Simulation summary

Ni2Si in Pnma was studied in r2SCAN meta-GGA, where its formation energy of the most stable exchange antisite pair equals 2.48 eV.
Within r2SCAN meta-GGA, inverse perovskite Ca₃SnO (elements: metals) is found to have a formation energy of the most stable exchange antisite pair of 7.25 eV.
CuBe2GaS4 in I-42m was studied in HSE06 hybrid DFT, where its formation energy of the most stable exchange antisite pair equals 0.23 eV.
CaF2-type CoSi₂ (elements: metals) was studied in r2SCAN meta-GGA, where its formation energy of the most stable exchange antisite pair equals 2.63 eV.
Mn₂FeCo₃Si₂ in Pn3̄m (elements: metals) was studied in r2SCAN meta-GGA, where its formation energy of the most stable exchange antisite pair equals -0.36 eV.
ReAlGe in I4mm was studied in r2SCAN meta-GGA, where its formation energy of the most stable exchange antisite pair equals 0.36 eV.
FeCo₃Ga₄ in P4/mmm was studied in r2SCAN meta-GGA, where its formation energy of the most stable exchange antisite pair equals 0.27 eV.
Within r2SCAN meta-GGA, RbAgIn2O4 in P-6m2 is found to have a formation energy of the most stable exchange antisite pair of 1.40 eV.